Simulation summary

tetragonal MnCoPt2 (P4/mmm, no. 123) by r2SCAN → field gradient Vzz (Mn) -1.65 ×10²¹ V/m², field gradient's asymmetry (Mn) 0.60, quadrupole coupling size (Mn) 13.2 MHz, highest NQR line (Mn) 3.73 MHz, field gradient Vzz (Co) -4.17 ×10²¹ V/m², field gradient's asymmetry (Co) 0.50